First-principles data

Q: What does r2SCAN, of the electrons alone give for InBAs2 (space group I-42d, no. 122)?
A: The n is 3.525 and the birefringence is 0.194.